Calculated properties

Ni3Ga (I4/mmm) | HISS | calculated electronic band gap: 0.0 eV; vs experiment: Ni3Ga (Cu3Au type, Pm-3m): band gap 0 eV (a metal, no gap)
orthorhombic MgZn2S3 (Cmc2_1) | hybrid DFT (HSE06) | calculated electronic band gap: 3.8 eV